Simulation summary

Ni2Pt4Rh3 (space group C2/m, no. 12); r2SCAN; formation energy per atom: -0.05 eV per atom
BaK4O12Pu3 (space group Im-3m, no. 229); r2SCAN; formation energy per atom: -2.60 eV per atom